Task: estimate the r2SCAN result for TlSrF5 in C2/c.
Answer: shear modulus 33 GPa and Young's modulus 88 GPa

Q: What does r2SCAN give for Zr2NbC3 in Fddd?
A: The shear modulus is 191 GPa and the Young's modulus is 461 GPa.

Q: What does r²SCAN+U give for V2SiO4 in Pnma?
A: The shear modulus is 68.9 GPa, the Young's modulus is 178 GPa, the Poisson ratio is 0.29, the density is 4.16 g/cm³, the hydrostatic bulk modulus is 140 GPa and the universal anisotropy index is 0.33.

Task: estimate the r2SCAN result for Sr3Ag2Sn4 in C2/m.
Answer: shear modulus 23.3 GPa, Young's modulus 59.5 GPa, Poisson ratio 0.28, density 6.03 g/cm³, hydrostatic bulk modulus 43.6 GPa and universal anisotropy index 0.72